formula & space group & functional & result \\
\hline
Ta4ZnGeC2 & P-6m2, hexagonal & DFT-PBEsol & cell volume V 111.9 Å³; number of formula units Z 1 \\
Hf2ZrGeO8 & I-4, tetragonal & PET-OMAD-S (machine-learned potential) & cell volume V 256.9 Å³; number of formula units Z 2 \\
AgAlSiS4 & I-4 & DFT (r2SCAN) & cell volume V 309.7 Å³; number of atoms in the cell 14; volume per atom 22.12 Å³ \\
TiMo3 & Cmmm & DFT (r2SCAN) & cell volume V 125.8 Å³; number of formula units Z 2 \\
Rb2Co3ZrF12 & R-3m, rhombohedral & PBE+U & cell volume V (hexagonal axes, 54 atoms) 943.9 Å³; volume per atom 17.48 Å³ \\
Sc4InYN6 & C2/m & PET-OMat-S (machine-learned potential) & cell volume V (24 atoms) 295.9 Å³; volume per atom 12.33 Å³ \\
ErNi4Ag & F-43m & DFT-PBEsol & cell volume V 322.4 Å³; number of formula units Z 4 \\
Ga2Te5 & I4/m, tetragonal & DFT (r2SCAN) & cell volume V 458.2 Å³; number of formula units Z 2; volume per atom 32.73 Å³ \\
Ca3Al2Ge2 & Immm, orthorhombic & DFT (r2SCAN) & cell volume V 347.3 Å³; number of formula units Z 2; volume per atom 24.81 Å³ \\
V5Mo6Al & Cmmm, orthorhombic & DFT (r2SCAN) & cell volume V 350.4 Å³; number of atoms in the cell 24; volume per atom 14.60 Å³ \\
Cu2MnI4 & I-42m, tetragonal & hybrid DFT (HSE06) & cell volume V 470.0 Å³; number of atoms in the cell 14 \\
c-Hf3N4 & - & DFT-PBE & cell volume V (28 atoms) 302.2 Å³; volume per atom 10.79 Å³ \\
spinel MgIn2S4 & - & MACE-MPA-0 (machine-learned potential) & cell volume V 1282 Å³; number of formula units Z 8 \\
CeYBiO2 & I4mm, tetragonal & DFT (r2SCAN) & cell volume V (Z = 2) 209.3 Å³ \\
Hg4SeS3 & P-43m, cubic & r2SCAN+rVV10 & cell volume V 211.4 Å³; number of formula units Z 1; volume per atom 26.42 Å³ \\
CaThI6 & C2/m, monoclinic & r2SCAN+D3(BJ) & cell volume V 714.6 Å³; number of atoms in the cell 16 \\
Au2MoS4 & C2/m & r2SCAN+rVV10 & cell volume V (Z = 12) 1705 Å³ \\
Lu3InS2O4 & P1 & MACE-MPA-0 (machine-learned potential) & cell volume V (20 atoms) 340.7 Å³ \\
U2Pd2In & P4/mbm, tetragonal & DFT-PBEsol & cell volume V 210.0 Å³; number of formula units Z 2; volume per atom 21.00 Å³ \\
Sc2GaN3 & P6_3/mmc, hexagonal & DFT (r2SCAN) & cell volume V (12 atoms) 152.5 Å³; volume per atom 12.70 Å³ \\
Ta16Au3C8Sb3 & Imm2, orthorhombic & DFT (r2SCAN) & cell volume V 906.6 Å³; number of formula units Z 2 \\
Ag2F5 & P-1, triclinic & DFT (r2SCAN) & cell volume V (Z = 4) 390.3 Å³ \\
HfRh3 & R-3m, rhombohedral & r2SCAN+SOC & cell volume V (hexagonal axes, 12 atoms) 180.0 Å³ \\
Zr4Co & Ibam, orthorhombic & DFT (r2SCAN) & cell volume V 412.4 Å³; number of atoms in the cell 20; volume per atom 20.62 Å³ \\